Computed values

Sr3Al2Sn2 (Immm) was studied in r2SCAN+rVV10, where its total magnetic moment per atom equals 0.0 μB/atom. Within r2SCANh, Ca23PbW7PoO48 (P1) is found to have a calculated density of 5.43 g/cm³ and an E_hull (compound itself excluded from the hull) of 16 meV per atom. Within r2SCAN+rVV10, AgAuS2 (C2/m) is found to have an elastic tensor component C11 of 53.6 GPa, an elastic tensor component C12 of 26.0 GPa, an elastic tensor component C13 of 32.4 GPa, an elastic tensor component C22 of 150 GPa, an elastic tensor component C23 of 51.9 GPa and an elastic tensor component C33 of 71.3 GPa. Bi4GeTe6S (P-3m1) was studied in r2SCAN+rVV10, where its root mean square atomic displacement (S, ∥ c, 298 K) equals 0.113 Å and its r.m.s. amplitude of thermal vibration of S transverse to the c-axis at T = 298 K equals 0.117 Å.